Calculated properties

At the r2SCAN+rVV10 shifted to the HSE06 gap level, C₁₈H₁₆FNO (P2₁) shows a refractive index n (λ → ∞) of 1.79, a high-frequency dielectric constant of 3.20, a n(589 nm) of 1.85, a long-wavelength birefringence of 0.240, a Δn(589 nm) of 0.292 and a Vd of 19.
According to r2SCAN shifted to the HSE06 gap, BaSr₃Bi₄O₁₂ (P1) has a refractive index n (λ → ∞) of 2.53, a high-frequency dielectric constant of 6.39, a n(589 nm) of 4.65, a long-wavelength birefringence of 0.066, a Δn(589 nm) of 0.626 and a lowest photon energy with direct absorption coefficient α_dir ≥ 1 μm⁻¹ of 1.99 eV.
According to r2SCAN+rVV10 shifted to the HSE06 gap, Mg₅TeSe₄ (I4̄m2) has a refractive index n (λ → ∞) of 2.14, a high-frequency dielectric constant of 4.57, a n(589 nm) of 2.23, a long-wavelength birefringence of 0.008, a Δn(589 nm) of 0.011 and a Vd of 16.
According to r2SCAN shifted to the HSE06 gap, Rb2K3IrO6 (C2/m) has a refractive index n (λ → ∞) of 2.43, a high-frequency dielectric constant of 5.92, a n(589 nm) of 2.14, a long-wavelength birefringence of 0.483, a Δn(589 nm) of 0.834 and a lowest photon energy with direct absorption coefficient α_dir ≥ 1 μm⁻¹ of 1.37 eV.